Calculated properties

FeSi-type RuSi (P213); PET-OMat-S (machine-learned potential); unit cell volume (Z = 4) 106.0 Å³; volume per atom 13.26 Å³
CuPd4 (I4/mmm, no. 139); MEAM (force field); unit cell volume 138.8 Å³; number of formula units Z 2; volume per atom 13.88 Å³
Pd2SrGe2 (I4/mmm, no. 139); GGA-PBEsol; unit cell volume (Z = 2) 194.3 Å³
Al6Ni2Ru (P-3m1, no. 164); GGA-PBE; unit cell volume (Z = 1) 143.0 Å³
Al6As5Se (C2/m, no. 12); MACE-MPA-0 (machine-learned potential); unit cell volume 443.1 Å³; number of formula units Z 2; volume per atom 18.46 Å³
Pd4NbTa (Cmmm, no. 65); GGA-PBEsol; unit cell volume 186.6 Å³; number of formula units Z 2; volume per atom 15.55 Å³
Ti2SiN (R-3m, no. 166); PET-OMat-S (machine-learned potential); unit cell volume (hexagonal axes) 151.8 Å³; number of formula units Z 3
InTl3K2Cl6 (C2, no. 5); r2SCAN meta-GGA; unit cell volume (24 atoms) 779.5 Å³; volume per atom 32.48 Å³